LDA predicts that ZnAsS3 (C2/m) ((001) in-plane biaxial strain of +1.5%) has a min. optical phonon freq. at Γ (imag. as negative) of 25.71 cm^-1. r²SCAN gives Ca3Ge(SO4)2(OH)6·3H2O (P63/mmc) a u_rms of Ca along c at 298 K of 0.084 Å, a u_rms,⊥c(Ca, 298 K) of 0.096 Å, a u_rms of Ge along c at 298 K of 0.063 Å, a u_rms,⊥c(Ge, 298 K) of 0.081 Å, a u_rms of H along c at 298 K of 0.156 Å and a u_rms,⊥c(H, 298 K) of 0.177 Å.